| compound | theory | remark | result |
|---|---|---|---|
| TiO₂ (110) (P4₂/mnm) on top of monoclinic AlWO₄ (201̄) | r2SCAN+rVV10 with HSE06 band edges | - | valence offset (film less substrate) -0.794 eV; conduction offset (film less substrate) 0.251 eV |
| I4/mmm Sr4P2O(110) on R-3m NaErS2(0001) | r2SCAN+rVV10 with HSE06 band edges | 4f levels left out | valence offset (film less substrate) 2.02 eV; conduction offset (film less substrate) 0.79 eV |
| Pbca HfO2(010) on Pna21 MgSiN2(010) | r2SCAN+rVV10 with HSE06 band edges | - | valence offset (film less substrate) -0.877 eV; conduction offset (film less substrate) -0.455 eV |
| tetragonal MgSiAs₂ (101) on top of emplectite BiCuS₂ (001) | r2SCAN+rVV10 with HSE06 band edges | - | valence offset (film less substrate) 0.68 eV; conduction offset (film less substrate) 1.24 eV |
| Fm-3m KCl(100) on P42/mnm SnO2(100) | r2SCAN+rVV10 with HSE06 band edges | - | valence offset (film less substrate) 0.283 eV; conduction offset (film less substrate) 4.02 eV |
| β-SiB₃ (010) on top of orthorhombic ZnSb (010) | r2SCAN+rVV10 with HSE06 band edges | - | valence offset (film less substrate) -0.93 eV |
| I4/mmm Bi2O2Te(103) on R-3m CsICl2(12-32) | r2SCAN+rVV10 with HSE06 band edges | - | valence offset (film less substrate) 2.57 eV; conduction offset (film less substrate) -0.432 eV |
| tetragonal InGaAs₂ (100) [zincblende (110)] on top of hexagonal InGaO₃ (112̄0) | r2SCAN+rVV10 with HSE06 band edges | - | valence offset (film less substrate) 3.07 eV; conduction offset (film less substrate) 0.33 eV |